DFT results

* Ga6P2AsSb3 (space group P3m1): r2SCAN+D3(BJ) unit-cell volume (Z = 1) 293.8 Å³
* CSi3 (space group R3m): GGA-PBEsol unit cell volume (hexagonal axes, 12 atoms) 173.1 Å³
* Ge5Si (space group I-4m2): GGA-PBE cell volume 279.6 Å³, number of atoms in the cell 12
* W2ZnC (space group R-3m): PET-OMAD-S (machine-learned potential) volume of the conventional unit cell (hexagonal axes, Z = 3) 153.7 Å³
* MgCd2SbClI2 (space group Pm): HSE cell volume 269.5 Å³, number of formula units Z 1
* CoNiPd14 intermetallic (space group Amm2): r²SCAN unit cell volume (32 atoms) 467.5 Å³, volume per atom 14.61 Å³
* MgAgAs-type LuNiSb: r²SCAN conventional cell volume 242.2 Å³, number of formula units Z 4
* TiIrGe (space group F-43m): DFT-LDA unit-cell volume 201.9 Å³, number of formula units Z 4